Computed values

Q: What does r²SCAN + spin-orbit coupling give for electrons in Na2PtO3 (Fddd)?
A: The highest power factor over relaxation time (300 K) is 11 ×10¹⁰ W/(m K² s), the highest power factor over relaxation time (600 K) is 20 ×10¹⁰ W/(m K² s) and the highest power factor over relaxation time (900 K) is 22 ×10¹⁰ W/(m K² s).

Task: estimate the HSE06 + spin-orbit coupling result for electrons in the conduction band of K$_3$NO$_4$ (potassium orthonitrate) (Pnma).
Answer: highest power factor over relaxation time (300 K) 3.1 ×10¹⁰ W/(m K² s), highest power factor over relaxation time (600 K) 8.4 ×10¹⁰ W/(m K² s) and highest power factor over relaxation time (900 K) 15 ×10¹⁰ W/(m K² s)

Q: What does r²SCAN + spin-orbit coupling give for holes in LaBiO3 (R-3)?
A: The highest power factor over relaxation time (300 K) is 9.3 ×10¹⁰ W/(m K² s), the highest power factor over relaxation time (600 K) is 15 ×10¹⁰ W/(m K² s) and the highest power factor over relaxation time (900 K) is 17 ×10¹⁰ W/(m K² s).

Q: What does HSE06 + spin-orbit coupling give for electrons in the conduction band of BaBiO$_2$I (Cmcm)?
A: The highest power factor over relaxation time (300 K) is 10 ×10¹⁰ W/(m K² s), the highest power factor over relaxation time (600 K) is 21 ×10¹⁰ W/(m K² s) and the highest power factor over relaxation time (900 K) is 30 ×10¹⁰ W/(m K² s).

Q: What does r²SCAN + spin-orbit coupling give for valence-band holes in Rb$_2$MgH$_4$ (Pnma)?
A: The highest power factor over relaxation time (300 K) is 9.8 ×10¹⁰ W/(m K² s), the highest power factor over relaxation time (600 K) is 14 ×10¹⁰ W/(m K² s) and the highest power factor over relaxation time (900 K) is 14 ×10¹⁰ W/(m K² s).

Task: estimate the r²SCAN + spin-orbit coupling result for electrons in the conduction band of Sc$_2$Ti$_2$O$_7$ (C2/m).
Answer: highest power factor over relaxation time (300 K) 14 ×10¹⁰ W/(m K² s), highest power factor over relaxation time (600 K) 19 ×10¹⁰ W/(m K² s) and highest power factor over relaxation time (900 K) 18 ×10¹⁰ W/(m K² s)

Q: What does r²SCAN + spin-orbit coupling give for valence-band holes in Ba$_3$SiO (Imma) (remark: The undoped crystal's own electrons and holes change the coefficient by 10 μV/K or more up to 10¹⁸ per cm³ at 300 K, up to 10¹⁹ at 600 K and up to 10²⁰ at 900 K, and the second set's often at heavier doping and lower temperature too. Those values hang on the gap, and on giving electrons and holes the same relaxation time. r2SCAN usually makes a gap too narrow. HSE06 gives these bands a gap of 0.34 eV)?
A: The highest power factor over relaxation time (with a coefficient of at least 100 microvolt per K, 300 K) is 4.3 ×10¹⁰ W/(m K² s) and the highest power factor over relaxation time (with a coefficient of at least 100 microvolt per K, 600 K) is 30 ×10¹⁰ W/(m K² s).

Task: estimate the r²SCAN + spin-orbit coupling result for valence-band holes in CaTiF$_6$ (calcium hexafluorotitanate) (Fm$\bar{3}$m) (remark: The holes are so heavy that they may hop rather than move in bands, which the calculation assumes).
Answer: highest power factor over relaxation time (300 K) 27 ×10¹⁰ W/(m K² s), highest power factor over relaxation time (600 K) 29 ×10¹⁰ W/(m K² s) and highest power factor over relaxation time (900 K) 28 ×10¹⁰ W/(m K² s)

Task: estimate the r²SCAN + spin-orbit coupling result for valence-band holes in ordered Ba$_{0.5}$Ca$_{0.5}$Al$_2$O$_4$ (Imm2) (remark: The holes are so heavy that they may hop rather than move in bands, which the calculation assumes).
Answer: highest power factor over relaxation time (300 K) 11 ×10¹⁰ W/(m K² s), highest power factor over relaxation time (600 K) 17 ×10¹⁰ W/(m K² s) and highest power factor over relaxation time (900 K) 19 ×10¹⁰ W/(m K² s)

Q: What does HSE06 + spin-orbit coupling give for electrons in the conduction band of ABW-type CsAlSiO$_4$?
A: The highest power factor over relaxation time (300 K) is 2.8 ×10¹⁰ W/(m K² s), the highest power factor over relaxation time (600 K) is 7.5 ×10¹⁰ W/(m K² s) and the highest power factor over relaxation time (900 K) is 14 ×10¹⁰ W/(m K² s).

Task: estimate the r²SCAN + spin-orbit coupling result for electrons in the conduction band of SrAl$_2$Sb$_2$ (R$\bar{3}$m) (remark: The undoped crystal's own electrons and holes change the coefficient by 10 μV/K or more up to 10¹⁹ per cm³ at 300 K, up to 10¹⁹ at 600 K and up to 10²⁰ at 900 K, and the second set's often at heavier doping and lower temperature too. Those values hang on the gap, and on giving electrons and holes the same relaxation time. r2SCAN usually makes a gap too narrow. HSE06 gives these bands a gap of 0.29 eV).
Answer: highest power factor over relaxation time (300 K) 16 ×10¹⁰ W/(m K² s), highest power factor over relaxation time (600 K) 41 ×10¹⁰ W/(m K² s) and highest power factor over relaxation time (900 K) 68 ×10¹⁰ W/(m K² s)

Q: What does HSE06 + spin-orbit coupling give for valence-band holes in PbSe (lead selenide) (Cmcm)?
A: The highest power factor over relaxation time (300 K) is 19 ×10¹⁰ W/(m K² s), the highest power factor over relaxation time (600 K) is 48 ×10¹⁰ W/(m K² s) and the highest power factor over relaxation time (900 K) is 92 ×10¹⁰ W/(m K² s).

Q: What does r²SCAN + spin-orbit coupling give for electrons in the conduction band of monoclinic MgB$_{12}$C$_2$?
A: The highest power factor over relaxation time (300 K) is 11 ×10¹⁰ W/(m K² s), the highest power factor over relaxation time (600 K) is 33 ×10¹⁰ W/(m K² s) and the highest power factor over relaxation time (900 K) is 62 ×10¹⁰ W/(m K² s).

Task: estimate the HSE06 + spin-orbit coupling result for valence-band holes in InSnSbSe (R3m).
Answer: highest power factor over relaxation time (300 K) 4.7 ×10¹⁰ W/(m K² s), highest power factor over relaxation time (600 K) 14 ×10¹⁰ W/(m K² s) and highest power factor over relaxation time (900 K) 26 ×10¹⁰ W/(m K² s)

Task: estimate the r²SCAN + spin-orbit coupling result for holes in LaTeCl (P4/nmm) (remark: The undoped crystal's own electrons and holes change the coefficient by 10 μV/K or more up to 10¹⁹ per cm³ at 900 K, and the second set's often at heavier doping and lower temperature too. Those values hang on the gap, and on giving electrons and holes the same relaxation time. r2SCAN usually makes a gap too narrow. HSE06 gives these bands a gap of 0.89 eV).
Answer: highest power factor over relaxation time (300 K) 6.0 ×10¹⁰ W/(m K² s), highest power factor over relaxation time (600 K) 16 ×10¹⁰ W/(m K² s) and highest power factor over relaxation time (900 K) 26 ×10¹⁰ W/(m K² s)

Q: What does r²SCAN + spin-orbit coupling give for holes in AgAsF6 (R-3) (remark: The holes are so heavy that they may hop rather than move in bands, which the calculation assumes)?
A: The highest power factor over relaxation time (300 K) is 5.6 ×10¹⁰ W/(m K² s), the highest power factor over relaxation time (600 K) is 3.5 ×10¹⁰ W/(m K² s) and the highest power factor over relaxation time (900 K) is 2.4 ×10¹⁰ W/(m K² s).

Q: What does r²SCAN + spin-orbit coupling give for electrons in the conduction band of ordered Ba$_{0.5}$Sr$_{0.5}$ZnOTe (P3m1)?
A: The highest power factor over relaxation time (with a coefficient of at least 100 microvolt per K, 300 K) is 2.0 ×10¹⁰ W/(m K² s).

Task: estimate the HSE06 + spin-orbit coupling result for electrons in CdZnS2 (Pmc21).
Answer: highest power factor over relaxation time (300 K) 1.8 ×10¹⁰ W/(m K² s), highest power factor over relaxation time (600 K) 4.8 ×10¹⁰ W/(m K² s) and highest power factor over relaxation time (900 K) 8.7 ×10¹⁰ W/(m K² s)

Task: estimate the r²SCAN + spin-orbit coupling result for electrons in the conduction band of ZnAl$_2$B$_{28}$ (P1) (remark: The undoped crystal's own electrons and holes change the coefficient by 10 μV/K or more up to 10¹⁹ per cm³ at 900 K, and the second set's often at heavier doping and lower temperature too. Those values hang on the gap, and on giving electrons and holes the same relaxation time. r2SCAN usually makes a gap too narrow. HSE06 gives these bands a gap of 1.27 eV).
Answer: highest power factor over relaxation time (300 K) 9.5 ×10¹⁰ W/(m K² s), highest power factor over relaxation time (600 K) 18 ×10¹⁰ W/(m K² s) and highest power factor over relaxation time (900 K) 21 ×10¹⁰ W/(m K² s)

Q: What does HSE06 + spin-orbit coupling give for valence-band holes in MgBe$_2$Se$_3$ (Cc)?
A: The highest power factor over relaxation time (300 K) is 7.8 ×10¹⁰ W/(m K² s), the highest power factor over relaxation time (600 K) is 24 ×10¹⁰ W/(m K² s) and the highest power factor over relaxation time (900 K) is 41 ×10¹⁰ W/(m K² s).

Q: What does HSE06 + spin-orbit coupling give for electrons in the conduction band of IrSiS (P2$_1$/c)?
A: The highest power factor over relaxation time (300 K) is 19 ×10¹⁰ W/(m K² s), the highest power factor over relaxation time (600 K) is 38 ×10¹⁰ W/(m K² s) and the highest power factor over relaxation time (900 K) is 50 ×10¹⁰ W/(m K² s).

Q: What does HSE06 + spin-orbit coupling give for valence-band holes in cubic antiperovskite Sr$_3$PN?
A: The highest power factor over relaxation time (300 K) is 7.5 ×10¹⁰ W/(m K² s), the highest power factor over relaxation time (600 K) is 22 ×10¹⁰ W/(m K² s) and the highest power factor over relaxation time (900 K) is 43 ×10¹⁰ W/(m K² s).

Q: What does r²SCAN + spin-orbit coupling give for electrons in the conduction band of KV$_3$O$_8$ (potassium trivanadate) (P2$_1$/m)?
A: The highest power factor over relaxation time (300 K) is 6.8 ×10¹⁰ W/(m K² s), the highest power factor over relaxation time (600 K) is 10 ×10¹⁰ W/(m K² s) and the highest power factor over relaxation time (900 K) is 11 ×10¹⁰ W/(m K² s).

Task: estimate the r²SCAN + spin-orbit coupling result for valence-band holes in UTiNb$_2$O$_{10}$ (Fddd) (remark: The holes are so heavy that they may hop rather than move in bands, which the calculation assumes).
Answer: highest power factor over relaxation time (300 K) 9.1 ×10¹⁰ W/(m K² s), highest power factor over relaxation time (600 K) 12 ×10¹⁰ W/(m K² s) and highest power factor over relaxation time (900 K) 15 ×10¹⁰ W/(m K² s)